Computed values

Calculations on orthorhombic PtGeSi (Imm2) with PBEsol yield a volume of the unit cell (6 atoms) of 95.07 Å³. Calculations on Rh3Zn5 (Cmmm) with r2SCAN yield a cell volume of 214.2 Å³ and a number of atoms in the cell of 16. With MACE-MPA-0 (machine-learned potential), we obtain for Cd2BiPO6 (Cmc21) a unit cell volume of 560.5 Å³, a number of atoms in the cell of 40 and a volume per atom of 14.01 Å³. With rev-vdW-DF2, we obtain for monoclinic FeNbS₄ (iron niobium sulfide) (Pm) a unit cell volume of 207.1 Å³ and a number of formula units Z of 2. With r2SCAN+rVV10, we obtain for Tl2PdAs4Se6S2 (P-1) a unit cell volume (Z = 1) of 394.1 Å³ and a volume per atom of 26.27 Å³. With AM05, we obtain for hexagonal Ta-Zr-Ga-Bi compound Ta₃Zr₃GaBi₂ (P6̄2m) (remark: doubtful: the cell's symmetry or starting geometry may have kept it from a lower structure) a unit cell volume (9 atoms) of 183.9 Å³ and a volume per atom of 20.43 Å³. Calculations on rhombohedral AgPa₃O₂N₄ (R3̄m) with r2SCAN yield a cell volume V (hexagonal axes, Z = 3) of 446.7 Å³. With r2SCAN, we obtain for monoclinic Na₂Li₂ZrO₄ (sodium lithium zirconium oxide) (C2/m) a cell volume V (Z = 2) of 216.0 Å³. Calculations on Pd2PtH2 (I-4m2) with PBEsol yield a unit cell volume (10 atoms) of 103.4 Å³. Calculations on Nb5Co (P4/mmm) with PET-OMat-S (machine-learned potential) yield a volume of the conventional unit cell of 102.4 Å³ and a number of atoms in the cell of 6. Calculations on cubic NiAlSi (nickel aluminum silicide) (F4̄3m) with r2SCAN yield a volume of the unit cell (Z = 4) of 164.5 Å³. With r2SCAN, we obtain for monoclinic Li₂Al₂SeTe₃ (C2) a cell volume of 451.8 Å³, a number of formula units Z of 2 and a volume per atom of 28.23 Å³. Calculations on tetragonal Sn₂SiGeO₈ (I4̄m2) with PBEsol yield a unit cell volume (24 atoms) of 266.2 Å³. Calculations on tetragonal K₃Cu₂PdF₉ (potassium copper palladium fluoride) (P4/mmm) with r2SCAN yield a cell volume V of 208.0 Å³ and a number of atoms in the cell of 15. Calculations on triclinic CuAlSTe (P1) with MACE-MPA-0 (machine-learned potential) yield a conventional cell volume (16 atoms) of 373.0 Å³. With r2SCAN+rVV10, we obtain for trigonal MnNi₂P₂ (manganese nickel phosphide) (P3̄m1) a volume of the unit cell of 64.10 Å³ and a number of atoms in the cell of 5. With optB88-vdW, we obtain for WSSe (P-6m2) a volume of the unit cell of 118.7 Å³ and a number of atoms in the cell of 6. With PET-OMat-S (machine-learned potential), we obtain for monoclinic CoCuAuAgSn₄ (Cm) a unit cell volume (16 atoms) of 331.3 Å³. With PET-OMat-S+D3(BJ) (machine-learned potential), we obtain for hexagonal WSeTe (P6₃mc) a unit cell volume (6 atoms) of 132.4 Å³. With PBEsol, we obtain for rhombohedral IrAuF₆ (iridium gold fluoride) (R3̄) a unit cell volume (hexagonal axes, Z = 3) of 335.3 Å³. With r2SCAN, we obtain for TiNb2Al9 (C2/m) a conventional cell volume of 376.7 Å³, a number of atoms in the cell of 24 and a volume per atom of 15.69 Å³. With r2SCAN, we obtain for orthorhombic ZrMo₃CN (Imm2) a unit-cell volume (Z = 2) of 155.2 Å³. Calculations on tetragonal HfZrN₂O (I4mm) with MS-B86bl yield a volume of the conventional unit cell (10 atoms) of 176.0 Å³ and a volume per atom of 17.60 Å³. Calculations on Tl2SnTe2 (R-3m) with r2SCAN+rVV10 yield a volume of the unit cell (hexagonal axes, Z = 3) of 500.5 Å³ and a volume per atom of 33.37 Å³.